Simulation summary

| Crystal | Space group | Functional | in-plane electron mass [mₑ] | Electron density-of-states effective mass [mₑ] | CB effective density of states at 300 K [cm⁻³] | Energy distance from the lowest conduction band to the next [eV] | Effective hole mass [mₑ] | in-plane hole mass [mₑ] |
|---|---|---|---|---|---|---|---|---|
| C₂H₉N₂O₅PTi | P2₁/c | r²SCAN+U+rVV10 | 2.7 | 6.5 | 4.1e+20 | 0.00 | 4.7 | 3.5 |